DFT results

| formula | space group | theory | result |
|---|---|---|---|
| Mn2FeIr | I-4m2 | DFT (r2SCAN) | intraband plasma frequency 3.95 eV; RMS Fermi velocity 4.48 ×10⁵ m/s; electrical resistivity times electron MFP 15.7 ×10⁻¹⁶ Ω m²; lowest Drude plasma frequency 3.55 eV; maximum Drude plasma frequency 4.65 eV; figure of merit ρλ along the optimal transport axis 11.8 ×10⁻¹⁶ Ω m² |
| rhombohedral Ba6PdPt2Ag | R3 | DFT (r2SCAN) | intraband plasma frequency 2.08 eV; RMS Fermi velocity 3.16 ×10⁵ m/s; electrical resistivity times electron MFP 39.6 ×10⁻¹⁶ Ω m²; lowest Drude plasma frequency 1.99 eV; maximum Drude plasma frequency 2.26 eV; figure of merit ρλ along the optimal transport axis 35.7 ×10⁻¹⁶ Ω m² |
| Y2Ir4Ge3Si | P-4m2 | DFT (r2SCAN) | intraband plasma frequency 3.94 eV; RMS Fermi velocity 4.76 ×10⁵ m/s; electrical resistivity times electron MFP 16.2 ×10⁻¹⁶ Ω m²; lowest Drude plasma frequency 2.20 eV; maximum Drude plasma frequency 4.57 eV; figure of merit ρλ along the optimal transport axis 12.3 ×10⁻¹⁶ Ω m² |
| tetragonal ordered Hf1.5Zr0.5Mn | P4/mmm | DFT (r2SCAN) | intraband plasma frequency 3.09 eV; RMS Fermi velocity 3.03 ×10⁵ m/s; electrical resistivity times electron MFP 16.9 ×10⁻¹⁶ Ω m²; lowest Drude plasma frequency 2.34 eV; maximum Drude plasma frequency 3.40 eV; figure of merit ρλ along the optimal transport axis 13.8 ×10⁻¹⁶ Ω m² |
| cubic Y6Zn23 | Fm-3m | DFT (r2SCAN) | intraband plasma frequency 3.30 eV; RMS Fermi velocity 4.83 ×10⁵ m/s; electrical resistivity times electron MFP 23.4 ×10⁻¹⁶ Ω m² |
| monoclinic TlNiTc2O8 | C2/m | r2SCAN+U | intraband plasma frequency 0.78 eV; RMS Fermi velocity 1.16 ×10⁵ m/s; electrical resistivity times electron MFP 101 ×10⁻¹⁶ Ω m²; lowest Drude plasma frequency 0.57 eV; maximum Drude plasma frequency 1.06 eV; figure of merit ρλ along the optimal transport axis 58.6 ×10⁻¹⁶ Ω m² |
| trigonal Ni2Ga3 | P-3m1 | DFT (r2SCAN) | intraband plasma frequency 5.54 eV; RMS Fermi velocity 7.76 ×10⁵ m/s; electrical resistivity times electron MFP 13.4 ×10⁻¹⁶ Ω m²; lowest Drude plasma frequency 4.60 eV; maximum Drude plasma frequency 5.95 eV; figure of merit ρλ along the optimal transport axis 11.7 ×10⁻¹⁶ Ω m² |
| orthorhombic ErPd2Si | Pnma | DFT (r2SCAN) | intraband plasma frequency 2.49 eV; RMS Fermi velocity 3.62 ×10⁵ m/s; electrical resistivity times electron MFP 30.8 ×10⁻¹⁶ Ω m²; lowest Drude plasma frequency 2.01 eV; maximum Drude plasma frequency 3.05 eV; figure of merit ρλ along the optimal transport axis 21.4 ×10⁻¹⁶ Ω m² |
| triclinic Pd5Pt2Au2 | P-1 | DFT (r2SCAN) | intraband plasma frequency 4.62 eV; RMS Fermi velocity 3.18 ×10⁵ m/s; electrical resistivity times electron MFP 9.67 ×10⁻¹⁶ Ω m²; lowest Drude plasma frequency 4.11 eV; maximum Drude plasma frequency 5.02 eV; figure of merit ρλ along the optimal transport axis 8.35 ×10⁻¹⁶ Ω m² |
| hexagonal Y4ZnN2S | P-6m2 | DFT (r2SCAN) | intraband plasma frequency 2.51 eV; RMS Fermi velocity 4.10 ×10⁵ m/s; electrical resistivity times electron MFP 33.2 ×10⁻¹⁶ Ω m²; lowest Drude plasma frequency 0.78 eV; maximum Drude plasma frequency 3.03 eV; figure of merit ρλ along the optimal transport axis 22.9 ×10⁻¹⁶ Ω m² |
| orthorhombic Ta2Nb3W | Cmmm | DFT (r2SCAN) | intraband plasma frequency 7.11 eV; RMS Fermi velocity 5.51 ×10⁵ m/s; electrical resistivity times electron MFP 5.76 ×10⁻¹⁶ Ω m²; lowest Drude plasma frequency 6.69 eV; maximum Drude plasma frequency 7.82 eV; figure of merit ρλ along the optimal transport axis 4.81 ×10⁻¹⁶ Ω m² |
| Ca2Ni3AlSi4 | P-4m2 | DFT (r2SCAN) | intraband plasma frequency 4.93 eV; RMS Fermi velocity 6.08 ×10⁵ m/s; electrical resistivity times electron MFP 12.6 ×10⁻¹⁶ Ω m²; lowest Drude plasma frequency 3.67 eV; maximum Drude plasma frequency 5.46 eV; figure of merit ρλ along the optimal transport axis 10.5 ×10⁻¹⁶ Ω m² |
| ZrNb5C4 | C2/m | DFT (r2SCAN) | intraband plasma frequency 2.97 eV; RMS Fermi velocity 3.39 ×10⁵ m/s; electrical resistivity times electron MFP 21.2 ×10⁻¹⁶ Ω m²; lowest Drude plasma frequency 2.31 eV; maximum Drude plasma frequency 3.36 eV; figure of merit ρλ along the optimal transport axis 17.1 ×10⁻¹⁶ Ω m² |
| orthorhombic Ru2GaB | Cmcm | DFT (r2SCAN) | intraband plasma frequency 4.62 eV; RMS Fermi velocity 5.61 ×10⁵ m/s; electrical resistivity times electron MFP 14.6 ×10⁻¹⁶ Ω m²; lowest Drude plasma frequency 3.20 eV; maximum Drude plasma frequency 5.60 eV; figure of merit ρλ along the optimal transport axis 10.5 ×10⁻¹⁶ Ω m² |
| orthorhombic CaAg3Al5 | Cmcm | DFT (r2SCAN) | intraband plasma frequency 3.96 eV; RMS Fermi velocity 6.82 ×10⁵ m/s; electrical resistivity times electron MFP 22.4 ×10⁻¹⁶ Ω m²; lowest Drude plasma frequency 3.29 eV; maximum Drude plasma frequency 4.67 eV; figure of merit ρλ along the optimal transport axis 17.4 ×10⁻¹⁶ Ω m² |
| tetragonal Ni5Cu4 | I4/mmm | DFT (r2SCAN) | intraband plasma frequency 5.62 eV; RMS Fermi velocity 3.72 ×10⁵ m/s; electrical resistivity times electron MFP 8.14 ×10⁻¹⁶ Ω m²; lowest Drude plasma frequency 5.52 eV; maximum Drude plasma frequency 5.67 eV; figure of merit ρλ along the optimal transport axis 8.13 ×10⁻¹⁶ Ω m² |